| Compound | Space group | Method | Result |
|---|---|---|---|
| Sc3(SeO3)4F | P63 | r²SCAN | electron density of states mass 15 m_e; effective density of conduction states at 300 K 1.5e+21 per cm³; distance to the next conduction band 0.00 eV; hole mass 11 m_e; hole density of states mass 12 m_e; effective density of valence states at 300 K 9.9e+20 per cm³ |
| Na3InAs2 | P21/c | r²SCAN | electron density of states mass 0.10 m_e; effective density of conduction states at 300 K 8e+17 per cm³; distance to the next conduction band 0.71 eV; hole mass 0.59 m_e; hole density of states mass 0.95 m_e; effective density of valence states at 300 K 2.3e+19 per cm³ |
| Ho₂Si₂O₇ | Pnma | r²SCAN | electron density of states mass 0.46 m_e; effective density of conduction states at 300 K 7.7e+18 per cm³; distance to the next conduction band 0.67 eV; hole mass 4.5 m_e; hole density of states mass 6.3 m_e; effective density of valence states at 300 K 4e+20 per cm³ |
| MnSn₂Te₃ | Pnma | r²SCAN+rVV10 | electron density of states mass 1.2 m_e; effective density of conduction states at 300 K 3.2e+19 per cm³; distance to the next conduction band of its spin 0.00 eV; hole mass 0.34 m_e; hole density of states mass 0.52 m_e; effective density of valence states at 300 K 9.4e+18 per cm³ |
| Na₂CeCdSe₄ | P2/m | r²SCAN+rVV10 | electron density of states mass 39 m_e; effective density of conduction states at 300 K 6.2e+21 per cm³; distance to the next conduction band 0.00 eV; hole mass 1.2 m_e; hole density of states mass 3.9 m_e; effective density of valence states at 300 K 1.9e+20 per cm³ |
| SrNbSbO₆ | P3̄1c | r²SCAN | electron density of states mass 1.7 m_e; effective density of conduction states at 300 K 5.8e+19 per cm³; distance to the next conduction band 0.00 eV; hole mass 6.8 m_e; hole density of states mass 11 m_e; effective density of valence states at 300 K 9.3e+20 per cm³ |
| CsZnInAs2 | C2/m | r²SCAN+rVV10 | electron density of states mass 0.93 m_e; effective density of conduction states at 300 K 2.3e+19 per cm³; distance to the next conduction band 0.26 eV; hole mass 0.59 m_e; hole density of states mass 1.4 m_e; effective density of valence states at 300 K 4.3e+19 per cm³ |
| KLiPa₂S₅ | I4/mcm | r²SCAN | electron density of states mass 9.4 m_e; effective density of conduction states at 300 K 7.2e+20 per cm³; distance to the next conduction band of its spin 0.00 eV; distance to the conduction bottom of the other spin 0.03 eV; hole mass 4.4 m_e; hole density of states mass 2.8 m_e |
| HgTiMoO₆ | P3 | r²SCAN | electron density of states mass 1.8 m_e; effective density of conduction states at 300 K 6e+19 per cm³; distance to the next conduction band 0.86 eV; hole mass 1.2 m_e; hole density of states mass 3.5 m_e; effective density of valence states at 300 K 1.6e+20 per cm³ |
| LaHoH₂I₄ | P6̄m2 | r²SCAN+rVV10 | electron density of states mass 2.7 m_e; effective density of conduction states at 300 K 1.1e+20 per cm³; distance to the next conduction band 0.41 eV; hole mass 2.2 m_e; hole density of states mass 4.8 m_e; effective density of valence states at 300 K 2.6e+20 per cm³ |
| NaSH | P2₁/m | r²SCAN | electron density of states mass 0.39 m_e; effective density of conduction states at 300 K 6e+18 per cm³; distance to the next conduction band 0.68 eV; hole mass 1.4 m_e; hole density of states mass 3.7 m_e; effective density of valence states at 300 K 1.8e+20 per cm³ |
| Li2ZnW2O8 | P-1 | r²SCAN | electron density of states mass 4.5 m_e; effective density of conduction states at 300 K 2.4e+20 per cm³; distance to the next conduction band 0.17 eV; hole mass 1.2 m_e; hole density of states mass 2.6 m_e; effective density of valence states at 300 K 1.1e+20 per cm³ |
| Tl₄USe₄ | C2/m | r²SCAN+rVV10 | electron density of states mass 2.2 m_e; effective density of conduction states at 300 K 8.3e+19 per cm³; distance to the next conduction band of its spin 0.10 eV; distance to the conduction bottom of the other spin 0.44 eV; hole mass 3.0 m_e; hole density of states mass 5.6 m_e |
| AgCuF₆ | R3̄ | r²SCAN | electron density of states mass 7.7 m_e; effective density of conduction states at 300 K 5.3e+20 per cm³; distance to the next conduction band of its spin 0.00 eV; distance to the conduction bottom of the other spin 0.28 eV; hole mass 2.2 m_e; hole density of states mass 3.7 m_e |
| YMnO₃ | P2₁/m | r²SCAN+U | electron density of states mass 6.1 m_e; effective density of conduction states at 300 K 3.8e+20 per cm³; distance to the next conduction band of its spin 1.69 eV; hole mass 7.1 m_e; hole density of states mass 12 m_e; effective density of valence states at 300 K 1e+21 per cm³ |
| C₁₈H₁₈Cl₂O | P1̄ | r²SCAN+rVV10 | electron density of states mass 3.8 m_e; effective density of conduction states at 300 K 1.9e+20 per cm³; distance to the next conduction band 0.03 eV; hole mass 29 m_e; hole density of states mass 13 m_e; effective density of valence states at 300 K 1.2e+21 per cm³ |
| Na₃BiPu₂Te₆ | C2/m | r²SCAN+rVV10 | electron density of states mass 16 m_e; effective density of conduction states at 300 K 1.5e+21 per cm³; distance to the next conduction band of its spin 0.00 eV; hole mass 2.6 m_e; hole density of states mass 2.6 m_e; effective density of valence states at 300 K 1.1e+20 per cm³ |
| Eu₃ZnNb₂O₉ | P3̄m1 | r²SCAN | electron density of states mass 0.44 m_e; effective density of conduction states at 300 K 7.4e+18 per cm³; distance to the next conduction band of its spin 0.11 eV; distance to the conduction bottom of the other spin 0.17 eV; hole density of states mass 31 m_e; effective density of valence states at 300 K 4.3e+21 per cm³ |
| K₃Sc₃ZrS₈ | R3̄m | r²SCAN | electron density of states mass 0.86 m_e; effective density of conduction states at 300 K 2e+19 per cm³; distance to the next conduction band 0.12 eV; hole mass 0.73 m_e; hole density of states mass 1.9 m_e; effective density of valence states at 300 K 6.7e+19 per cm³ |
| FrFeF₆ | R3̄m | r²SCAN+U | electron density of states mass 24 m_e; effective density of conduction states at 300 K 3e+21 per cm³; distance to the next conduction band of its spin 0.00 eV; hole mass 24 m_e; hole density of states mass 15 m_e; effective density of valence states at 300 K 1.5e+21 per cm³ |
| RbV₂SbO₈ | Pnma | r²SCAN | electron density of states mass 8.7 m_e; effective density of conduction states at 300 K 6.5e+20 per cm³; distance to the next conduction band 0.00 eV; hole mass 5.7 m_e; hole density of states mass 9.9 m_e; effective density of valence states at 300 K 7.8e+20 per cm³ |
| HgZr₄S₈ | R3̄m | r²SCAN+rVV10 | electron density of states mass 3.7 m_e; effective density of conduction states at 300 K 1.8e+20 per cm³; distance to the next conduction band 0.00 eV; hole mass 0.24 m_e; hole density of states mass 0.26 m_e; effective density of valence states at 300 K 3.3e+18 per cm³ |
| RbMnInCl₄ | P2₁/m | r²SCAN+U+rVV10 | electron density of states mass 2.1 m_e; effective density of conduction states at 300 K 7.6e+19 per cm³; distance to the next conduction band of its spin 0.56 eV; hole mass 2.3 m_e; hole density of states mass 3.8 m_e; effective density of valence states at 300 K 1.9e+20 per cm³ |
| C₁₅H₁₄F₃N₃O₃ | P1̄ | r²SCAN+rVV10 | electron density of states mass 8.4 m_e; effective density of conduction states at 300 K 6.1e+20 per cm³; distance to the next conduction band 0.23 eV; hole mass 31 m_e; hole density of states mass 14 m_e; effective density of valence states at 300 K 1.3e+21 per cm³ |
| Na₂HgZrSe₄ | P2/m | r²SCAN+rVV10 | electron density of states mass 1.5 m_e; effective density of conduction states at 300 K 4.6e+19 per cm³; distance to the next conduction band 0.48 eV; hole mass 0.52 m_e; hole density of states mass 1.1 m_e; effective density of valence states at 300 K 3.1e+19 per cm³ |
| Ag2NpI6 | R3 | r²SCAN+rVV10 | electron density of states mass 8.2 m_e; effective density of conduction states at 300 K 5.9e+20 per cm³; distance to the next conduction band of its spin 0.00 eV; hole mass 3.0 m_e; hole density of states mass 6.4 m_e; effective density of valence states at 300 K 4.1e+20 per cm³ |
| brucite Mg(OH)2 | P-3m1 | r²SCAN+rVV10 | electron density of states mass 0.45 m_e; effective density of conduction states at 300 K 7.7e+18 per cm³; distance to the next conduction band 3.86 eV; hole mass 4.0 m_e; hole density of states mass 7.5 m_e; effective density of valence states at 300 K 5.1e+20 per cm³ |
| Cm3SbO7 | Cmcm | r²SCAN | electron density of states mass 0.44 m_e; effective density of conduction states at 300 K 7.3e+18 per cm³; distance to the next conduction band of its spin 1.20 eV; hole mass 9.2 m_e; hole density of states mass 11 m_e; effective density of valence states at 300 K 9e+20 per cm³ |
| Cs₂LiNpBr₆ | Fm3̄m | r²SCAN+rVV10 | electron density of states mass 21 m_e; effective density of conduction states at 300 K 2.5e+21 per cm³; distance to the next conduction band of its spin 0.00 eV; distance to the conduction bottom of the other spin 0.83 eV; hole mass 5.9 m_e; hole density of states mass 9.3 m_e |
| rhombohedral La2NiMnO6 | R-3 | r²SCAN+U | electron density of states mass 1.9 m_e; effective density of conduction states at 300 K 6.3e+19 per cm³; distance to the next conduction band of its spin 1.19 eV; distance to the conduction bottom of the other spin 1.02 eV; hole mass 0.93 m_e; hole density of states mass 2.5 m_e |
| RbNaLi6Si2O8 | C2/m | r²SCAN | electron density of states mass 0.54 m_e; effective density of conduction states at 300 K 9.9e+18 per cm³; distance to the next conduction band 1.07 eV; hole mass 7.8 m_e; hole density of states mass 8.5 m_e; effective density of valence states at 300 K 6.2e+20 per cm³ |
| HfTiRh₂Bi₂ | Pm | r²SCAN | electron density of states mass 2.8 m_e; effective density of conduction states at 300 K 1.2e+20 per cm³; distance to the next conduction band 0.00 eV; hole mass 0.67 m_e; hole density of states mass 1.9 m_e; effective density of valence states at 300 K 6.8e+19 per cm³ |